Simulation summary

With DFT-r2SCAN, we obtain for Ga2Ge4O10(O2) (P-1) a r2SCAN electronic dielectric constant of 2.94.
Measurements on ZnSnP2 (I-42d) find an electronic permittivity of 8.08 (chalcopyrite, 300 K). With DFT-r2SCAN, we obtain for chalcopyrite ZnSnP2 (I-42d) a r2SCAN electronic dielectric constant of 10.54.
Calculations on orthorhombic Ta₃O₇Br (Cmcm) with DFT-r2SCAN yield a r2SCAN electronic dielectric constant of 4.65.
Calculations on trirutile ZnTa₂O₆ with DFT-r2SCAN yield a r2SCAN electronic dielectric constant of 5.10.